DFT results

We ran PET-OMAD-S (machine-learned potential) on ScNbN2 (P-3m1) and found that its speed of sound (shear waves, polycrystal) is 4.803 km s⁻¹ and its elastic-constant Debye temperature T$_D$ is 720.0 K.
When La2H2Te2SeS (Pm) is calculated with r2SCAN, the speed of sound (shear waves, polycrystal) is 1.794 km s⁻¹ and the elastic-constant Debye temperature T$_D$ is 197.6 K.
We ran PBEsol on W2IrNi (Pmm2) and found that its speed of sound (shear waves, polycrystal) is 2.868 km s⁻¹ and its elastic-constant Debye temperature T$_D$ is 396.2 K.
We ran PET-OMat-S (machine-learned potential) on Ir2BiSbP2 (#4) and found that its speed of sound (shear waves, polycrystal) is 2.707 km s⁻¹ and its elastic-constant Debye temperature T$_D$ is 332.0 K.